1. CoCl₃ (space group C2/m, monoclinic), 2D form, number of layers: 2: HSE06 calculated energy band gap 3.46 eV
2. film of orthorhombic Nb₅B₆ (010) on fcc Cu (111), coincidence cell 3: r²SCAN+rVV10 work per unit area to separate the interface into two free surfaces 3.78 J/m^2, shortest nearest-neighbour distance across the interface 2.49 Å, contact potential difference Φ(Nb₅B₆) − Φ(Cu) -0.711 eV
3. MgCu2Al5 (space group Immm): r2SCAN Cu 3d orbital occupancy per atom 9.7, mean energy of the filled copper 3d states measured from the Fermi level -4.06 eV, Al 3p orbital occupancy per atom 2.4, mean energy of the filled aluminum 3p states measured from the Fermi level -4.29 eV
4. Al₆W₃O₁₆ (space group P-1, triclinic): r²SCAN+U average volume per atom 10.2 A^3/atom
5. amorphous Hf76Mg13Al6Si5 oxide: r²SCAN with HSE06's shift (remark: a learned potential made the glass) calculated Tauc gap 5.57 eV, real part of the refractive index at 633 nm 1.998
6. ZrTiMoO₆ (space group Pc, monoclinic): HSE06 ε_inf 5.84, refractive index 2.42, linear birefringence 0.133, sub-bandgap reflectance 0.172, electronic polarizability 15.4 Å³ per formula unit
7. UTcC2 (space group Pnma), +1.5% shear strain between [001] and [100]: HSE12 average DOS within approximately ±0.4 eV of the Fermi level 0.559 states/eV per atom
8. V₂O₅ (space group P4/n, tetragonal): HSEsol ΔEf -2.39 eV/atom [expt.: V2O5 (Pmmn): formation enthalpy -1556 kJ/mol (298 K)]
9. Zr3SSe2Te3 (space group P3m1): HSE06 average DOS within approximately ±0.2 eV of the Fermi level 0.128 states/eV per atom
10. Sb₃SeBr₄Cl₃ (space group P3m1, trigonal): r²SCAN+rVV10 electric field gradient Vzz at Sb -15.9 ×10²¹ V/m², (Vxx − Vyy)/Vzz at the Sb site 0.05, Sb quadrupolar coupling constant CQ (absolute value) 209 MHz, highest-frequency Sb NQR line 62.6 MHz, electric field gradient Vzz at Se -0.47 ×10²¹ V/m², (Vxx − Vyy)/Vzz at the Se site 0.00
11. Al₁₇O₂₁N₃ (space group P1, triclinic), C_N defect, crystallographic site 1a located at 0.48, 0.24, 0.51: r²SCAN with HSE06 band edges (−/0) charge transition level above the VBM 3.08 eV, (−/0) charge transition level below the CBM 2.79 eV
12. CuAgAl₂C₂O₂Cl₈ (space group P1, triclinic), [010] axis strained uniaxially by -0.75%: rVV10 lowest q = 0 optical phonon frequency ν_opt (minus sign if imaginary) 27.39 1/cm
13. Ag₂CuTaS₄ (space group Pmn2₁, orthorhombic): r2SCAN centroid of the occupied S 3p PDOS (E_VBM = 0) -3.51 eV
14. CuGa2AsS2 (space group I-4m2), Co on Cu's site, in the growth that favours it most: r²SCAN with HSE06 band edges (remark: further charges may be stable) formation energy ΔEf with the Fermi level at the center of the bandgap -0.10 eV
15. (100)-oriented MgPb₆S₇ surface (space group C2/m, monoclinic), 12.9 Å thick layer: r2SCAN E_vac − E_CBM 3.07 eV
16. ThRu2Si2 (space group I4/mmm), dilute Sr solute: r2SCAN (remark: it replaces Th) ΔH_sol at saturation 0.30 eV, volume change of the host lattice 2.0 Å³ per solute atom
17. CuSeO₄ (space group C2/c, monoclinic), v_Cu⁰ defect, 36 atoms/cell: HSE06 (remark: doubtful) calculated widest DOS gap near the Fermi level EF 1.424 eV
18. LiH2N, neutral H vacancy in a sheet, 48-atom cell: HSEsol E_vac − E_CBM 2.76 eV
19. CsMgN3O6 (space group R3): r2SCAN a 7.572 Å, cell length c 9.026 Å, mass per unit volume 3.282 g cm⁻³, mean nearest-neighbour (NN) spacing 1.495 Å
20. ScRh on diamond(110): r²SCAN with HSE06 band edges (remark: this method failed its lab check) electron injection barrier 4.16 eV, hole injection barrier 1.13 eV
21. Rb3HgPd2F9 (space group P-3m1): HSE06 calculated smallest valence-to-conduction band separation at the same k-point 3.25 eV
22. ScHf₄Rh₅ (space group P4/mmm, tetragonal): r2SCAN electronic density of states at the Fermi level N(EF) 0.83 per eV per atom
23. BaCuPu₂N₄ (space group Cmcm, orthorhombic): r2SCAN worst-axis resistivity scaling figure of merit ρ0 × λ 270 ×10⁻¹⁶ Ω m², spin polarisation of the current 100 %
24. Co2PdTe4 (space group Fd-3m): r2SCAN dNN(Co–Te) 2.55 Å, dNN(Pd–Te) 2.59 Å